We ran DFT (r2SCAN) on Nb2InBaO6 [Fm-3m, cubic] and found that its root mean square Fermi velocity is 6.19 10⁵ m/s. We ran DFT (r2SCAN) on niobium(IV) sulfide [R-3m, rhombohedral] and found that its root mean square Fermi velocity is 5.01 10⁵ m/s, its plasma frequency ωp along a is 5.31 eV, its plasma frequency along the b axis is 5.31 eV, its ωp (E ∥ c) is 1.52 eV and its mean in-plane plasma energy ħω_p from r²SCAN is 5.31 eV. When TiSc2 [P6/mmm, hexagonal] is calculated with DFT (r2SCAN), the root mean square Fermi velocity is 2.91 10⁵ m/s, the plasma frequency ωp along a is 3.53 eV, the plasma frequency along the b axis is 3.53 eV and the ωp (E ∥ c) is 4.45 eV. When disodium peroxide [Pm-3m, cubic] is calculated with DFT (r2SCAN), the root mean square Fermi velocity is 5.21 10⁵ m/s, the plasma frequency ωp along a is 4.82 eV, the plasma frequency along the b axis is 4.82 eV and the ωp (E ∥ c) is 4.82 eV. We ran DFT (r2SCAN) on AlFeHf [Cmcm, orthorhombic] and found that its root mean square Fermi velocity is 3.13 10⁵ m/s, its plasma frequency ωp along a is 3.23 eV, its plasma frequency along the b axis is 3.05 eV and its ωp (E ∥ c) is 2.64 eV.